When a free-standing 2D crystal of TlGaSeTe [R3m] (2 ML) is calculated with PBE+D3(BJ), the cleavage energy is 0.35 J/m². When a free-standing 2D crystal of AgP2BiSe6 [R-3] (4 ML) is calculated with PET-MAD-S 1.6+D3(BJ) (machine-learned potential), the cleavage energy is 0.32 J/m². We ran PET-MAD-S 1.6+D3(BJ) (machine-learned potential) on a free-standing 2D crystal of CdCl2 (cadmium dichloride) [R-3m] (thickness 1 layer) and found that its cleavage energy is 0.22 J/m². When a sheet of W2Se3S [Cm] (1 layer) is calculated with PBE+D3(BJ), the cleavage energy is 0.58 J/m². We ran optB88-vdW on a free-standing 2D crystal of 1T-platinum(IV) selenide (2 ML) (remark: doubtful: it includes the strain energy of another functional's geometry) and found that its cleavage energy is 0.38 J/m². When a free-standing 2D crystal of MgSn3O4 [I4mm] (2 ML) is calculated with PBEsol+D3, the cleavage energy is 0.69 J/m². We ran PET-OMat-S+D3(BJ) (machine-learned potential) on a free-standing 2D crystal of Zr3HfSe8 [Pmm2] (thickness 1 layer) and found that its cleavage energy is 0.36 J/m². We ran PET-OMAD-S+D3(BJ) (machine-learned potential) on a free-standing 2D crystal of Zn2NCl [R3m] (thickness 1 layer) and found that its cleavage energy is 0.46 J/m². When a sheet of As2Se3 [P21/c] (3 layers) is calculated with PBE+D3(BJ), the cleavage energy is 0.47 J/m². We ran SevenNet-l3i5+D3(BJ) (machine-learned potential) on a free-standing 2D crystal of MnBi2Se2Te2 [R-3m] (2 ML) and found that its cleavage energy is 0.42 J/m². We ran PBEsol+D3(BJ) on a free-standing 2D crystal of 4H-stannic sulfide (2 ML) and found that its cleavage energy is 0.57 J/m². We ran r²SCAN+D3(BJ) on a free-standing 2D crystal of WMoTe4 [Cm] (thickness 1 layer) and found that its cleavage energy is 0.43 J/m². We ran r²SCAN+D3(BJ) on a free-standing 2D crystal of BiSb5Te9 [Cm] (thickness 1 layer) and found that its cleavage energy is 0.32 J/m². We ran PET-OMat-S+D3(BJ) (machine-learned potential) on a free-standing 2D crystal of Bi2Sb4Se2Te7 [C2/m] (thickness 1 layer) and found that its cleavage energy is 0.39 J/m². We ran r²SCAN+D3(BJ) on a free-standing 2D crystal of vulcanite cupric telluride (4 ML) and found that its cleavage energy is 0.44 J/m². When a free-standing 2D crystal of MoVS4 [Pmmn] (2 ML) is calculated with LDA, the cleavage energy is 0.37 J/m². We ran PET-OMat-S+D3(BJ) (machine-learned potential) on a sheet of BiSb3Se2Te4 [Cm] (2 layers) and found that its cleavage energy is 0.40 J/m². We ran LDA on a sheet of BAs [P63/mmc] (2 layers) and found that its cleavage energy is 0.16 J/m². We ran MACE-MPA-0+D3(BJ) (machine-learned potential) on a free-standing 2D crystal of Ga2TeSe [R3m] (thickness 1 layer) and found that its cleavage energy is 0.36 J/m². When a free-standing 2D crystal of GeAsSe [Pnna] (2 ML) is calculated with PET-OMAD-S+D3(BJ) (machine-learned potential), the cleavage energy is 0.58 J/m². When a free-standing 2D crystal of WSSe [R3m] (2 ML) is calculated with PBE+D3(BJ), the cleavage energy is 0.63 J/m². When a free-standing 2D crystal of GaS (gallium monosulfide) [R-3m] (2 ML) is calculated with r²SCAN+D3(BJ), the cleavage energy is 0.28 J/m². When a free-standing 2D crystal of TaVO5 [P21/m] (thickness 1 layer) is calculated with PBE+D3(BJ), the cleavage energy is 0.42 J/m². We ran LDA on a free-standing 2D crystal of 3R-molybdenum(IV) selenide (5 ML) and found that its cleavage energy is 0.21 J/m².